Computed values

Q: What does r²SCAN give for MnCuSb2 (manganese copper antimonide) in Amm2?
A: The Mn-3d N(EF) per eV per Mn atom is 0.45, the Cu-3d N(EF) per eV per Cu atom is 0.11, the Sb-5s N(EF) per eV per Sb atom is 0.035 and the Sb-5p N(EF) per eV per Sb atom is 0.46.

Q: What does r²SCAN give for the Fe-Ir-Al compound FeIr3Al4 in I4/mmm?
A: The Fe-3d N(EF) per eV per Fe atom is 0.41, the Ir-5d N(EF) per eV per Ir atom is 0.14 and the Al-3p N(EF) per eV per Al atom is 0.077.

Q: What does r2SCAN+rVV10 give for Y3Zr2Sb3 (yttrium zirconium antimonide) in P63/mcm?
A: The Y-4d N(EF) per eV per Y atom is 0.52, the Zr-4d N(EF) per eV per Zr atom is 0.97, the Sb-5s N(EF) per eV per Sb atom is 0.009 and the Sb-5p N(EF) per eV per Sb atom is 0.085.

Q: What does r²SCAN give for TmCo2B2C in I4/mmm?
A: The Tm-5d N(EF) per eV per Tm atom is 0.19, the Co-3d N(EF) per eV per Co atom is 0.98, the B-2p N(EF) per eV per B atom is 0.085 and the C-2p N(EF) per eV per C atom is 0.15.

Task: estimate the r²SCAN result for the Ca-Pd-Au compound Ca6Pd5Au in Immm.
Answer: Ca-3d N(EF) per eV per Ca atom 0.20, Pd-4d N(EF) per eV per Pd atom 0.084 and Au-5d N(EF) per eV per Au atom 0.035

Q: What does r2SCAN+U+rVV10 give for Rb2NaMnBr6 in Fm-3m?
A: The Mn-3d N(EF) per eV per Mn atom is 0.94 and the Br-4p N(EF) per eV per Br atom is 0.55.

Q: What does r²SCAN give for La6ZnGe in I4/mmm?
A: The La-5d N(EF) per eV per La atom is 0.77, the La-4f N(EF) per eV per La atom is 0.092, the Zn-3d N(EF) per eV per Zn atom is 0.005, the Ge-4s N(EF) per eV per Ge atom is 0.022 and the Ge-4p N(EF) per eV per Ge atom is 0.29.

Task: estimate the r²SCAN result for the Ba-Pt-Zn compound Ba4Pt2Zn in Cm.
Answer: Ba-5d N(EF) per eV per Ba atom 0.75, Pt-5d N(EF) per eV per Pt atom 0.084 and Zn-3d N(EF) per eV per Zn atom 0.004

Q: What does r²SCAN give for K3LaF7 in Cm?
A: The La-5d N(EF) per eV per La atom is 0.004, the La-4f N(EF) per eV per La atom is 0.004 and the F-2p N(EF) per eV per F atom is 0.23.

Q: What does r²SCAN give for Ce2PdSi3 (cerium palladium silicide) in P6/mmm?
A: The Ce-5d N(EF) per eV per Ce atom is 0.49, the Ce-4f N(EF) per eV per Ce atom is 1.19, the Pd-4d N(EF) per eV per Pd atom is 0.11 and the Si-3p N(EF) per eV per Si atom is 0.098.

Q: What does r²SCAN give for the Ba-Zn-Pb compound BaZnPb in P63/mmc?
A: The Ba-5d N(EF) per eV per Ba atom is 0.23, the Zn-3d N(EF) per eV per Zn atom is 0.002, the Pb-6s N(EF) per eV per Pb atom is 0.005 and the Pb-6p N(EF) per eV per Pb atom is 0.086.

Q: What does r²SCAN give for the K-Hg compound KHg2 in Imma?
A: The Hg-5d N(EF) per eV per Hg atom is 0.005.

Task: estimate the r²SCAN result for the Ca-Pd-Ga compound Ca2Pd2Ga in C2/c.
Answer: Ca-3d N(EF) per eV per Ca atom 0.14, Pd-4d N(EF) per eV per Pd atom 0.078, Ga-4s N(EF) per eV per Ga atom 0.025 and Ga-4p N(EF) per eV per Ga atom 0.43

Q: What does r2SCAN+rVV10 give for Ca2Sc2Bi2S in I4/mmm?
A: The Ca-3d N(EF) per eV per Ca atom is 0.51, the Sc-3d N(EF) per eV per Sc atom is 1.62, the Bi-6s N(EF) per eV per Bi atom is 0.014, the Bi-6p N(EF) per eV per Bi atom is 0.090 and the S-3p N(EF) per eV per S atom is 0.056.

Q: What does r²SCAN give for Ca3Ni4Ge4 (calcium nickel germanide) in I-43m?
A: The Ca-3d N(EF) per eV per Ca atom is 0.41, the Ni-3d N(EF) per eV per Ni atom is 0.92, the Ge-4s N(EF) per eV per Ge atom is 0.024 and the Ge-4p N(EF) per eV per Ge atom is 0.57.

Task: estimate the r2SCAN+rVV10 result for Ba2TiSeS3 in Immm.
Answer: Ba-5d N(EF) per eV per Ba atom 0.006, Ti-3d N(EF) per eV per Ti atom 0.040, Se-4p N(EF) per eV per Se atom 0.096 and S-3p N(EF) per eV per S atom 0.029

Task: estimate the r²SCAN result for the Pd-Au compound PdAu in C2/m.
Answer: Pd-4d N(EF) per eV per Pd atom 0.76 and Au-5d N(EF) per eV per Au atom 0.14

Q: What does r²SCAN give for Sc3CSbN in P-3m1?
A: The Sc-3d N(EF) per eV per Sc atom is 0.26, the C-2p N(EF) per eV per C atom is 0.19, the Sb-5s N(EF) per eV per Sb atom is 0.018, the Sb-5p N(EF) per eV per Sb atom is 0.35 and the N-2p N(EF) per eV per N atom is 0.036.

Q: What does r²SCAN give for LaNi2P4 (lanthanum nickel phosphide) in I4/mmm?
A: The La-5d N(EF) per eV per La atom is 0.17, the La-4f N(EF) per eV per La atom is 0.14, the Ni-3d N(EF) per eV per Ni atom is 0.31 and the P-3p N(EF) per eV per P atom is 0.15.

Task: estimate the r2SCAN+rVV10 result for Cu2GeTe3 in P1.
Answer: Cu-3d N(EF) per eV per Cu atom 0.10, Ge-4s N(EF) per eV per Ge atom 0.11, Ge-4p N(EF) per eV per Ge atom 0.036, Te-5s N(EF) per eV per Te atom 0.007 and Te-5p N(EF) per eV per Te atom 0.23

Q: What does r²SCAN give for the Mn-Pd-Zn compound Mn3Pd4Zn in I4/mmm?
A: The Mn-3d N(EF) per eV per Mn atom is 0.078, the Pd-4d N(EF) per eV per Pd atom is 0.040 and the Zn-3d N(EF) per eV per Zn atom is 0.002.

Task: estimate the r²SCAN result for the La-Ir-Ga-Sn compound La3IrGa3Sn2 in P-62m.
Answer: La-5d N(EF) per eV per La atom 0.46, La-4f N(EF) per eV per La atom 0.060, Ir-5d N(EF) per eV per Ir atom 0.52, Ga-4s N(EF) per eV per Ga atom 0.090, Ga-4p N(EF) per eV per Ga atom 0.19 and Sn-5s N(EF) per eV per Sn atom 0.045

Task: estimate the r²SCAN result for the Sc-Mg-Hf compound Sc2MgHf in P4/mmm.
Answer: Sc-3d N(EF) per eV per Sc atom 1.01 and Hf-5d N(EF) per eV per Hf atom 0.89

Task: estimate the r²SCAN result for ZrFe5P3 (zirconium iron phosphide) in Pnma.
Answer: Zr-4d N(EF) per eV per Zr atom 0.39, Fe-3d N(EF) per eV per Fe atom 0.58 and P-3p N(EF) per eV per P atom 0.069

Q: What does r²SCAN give for MnRhPdSn in I-4m2?
A: The Mn-3d N(EF) per eV per Mn atom is 0.18, the Rh-4d N(EF) per eV per Rh atom is 0.51, the Pd-4d N(EF) per eV per Pd atom is 0.19, the Sn-5s N(EF) per eV per Sn atom is 0.040 and the Sn-5p N(EF) per eV per Sn atom is 0.35.

Task: estimate the r²SCAN result for the Sr-Mg-In compound Sr3Mg4In2 in C2/m.
Answer: Sr-4d N(EF) per eV per Sr atom 0.62, In-5s N(EF) per eV per In atom 0.016 and In-5p N(EF) per eV per In atom 0.72

Task: estimate the r2SCAN+rVV10 result for Tl3PaPu2Se6 (thallium protactinium plutonium selenide) in C2/m.
Answer: Se-4p N(EF) per eV per Se atom 0.022

Task: estimate the r²SCAN result for PaUSbN2 in I4mm.
Answer: Pa-6d N(EF) per eV per Pa atom 0.011, Pa-5f N(EF) per eV per Pa atom 0.10, U-6d N(EF) per eV per U atom 0.030, U-5f N(EF) per eV per U atom 0.40, Sb-5s N(EF) per eV per Sb atom 0.001 and Sb-5p N(EF) per eV per Sb atom 0.048

Q: What does r²SCAN give for the Sr-Zn-In compound Sr2ZnIn7 in P-4m2?
A: The Sr-4d N(EF) per eV per Sr atom is 0.22, the Zn-3d N(EF) per eV per Zn atom is 0.006, the In-5s N(EF) per eV per In atom is 0.051 and the In-5p N(EF) per eV per In atom is 0.22.

Task: estimate the r²SCAN result for the Pr-Pt compound PrPt in Pnma.
Answer: Pr-5d N(EF) per eV per Pr atom 0.70 and Pt-5d N(EF) per eV per Pt atom 0.11

Task: estimate the r²SCAN result for the Ca-Sc-Zn-Ga compound CaScZnGa in F-43m.
Answer: Ca-3d N(EF) per eV per Ca atom 0.52, Sc-3d N(EF) per eV per Sc atom 0.77, Zn-3d N(EF) per eV per Zn atom 0.007, Ga-4s N(EF) per eV per Ga atom 0.021 and Ga-4p N(EF) per eV per Ga atom 0.15

Q: What does r²SCAN give for the Ca-Ga-Sn compound Ca3Ga2Sn2 in Immm?
A: The Ca-3d N(EF) per eV per Ca atom is 0.27, the Ga-4s N(EF) per eV per Ga atom is 0.050, the Ga-4p N(EF) per eV per Ga atom is 0.21, the Sn-5s N(EF) per eV per Sn atom is 0.002 and the Sn-5p N(EF) per eV per Sn atom is 0.16.